{"formula": "monoclinic Sn2Ni3Cu3", "sg": "Pm", "case": "under biaxial strain of +2.4% in the (010) plane", "xc": "PBEsol+DMFT", "electronic heat capacity coefficient [mJ/(mol K²)]": 12.456}
{"formula": "Lu2NiZn", "sg": "Amm2", "xc": "PBEsol+DMFT", "electronic heat capacity coefficient [mJ/(mol K²)]": 7.624}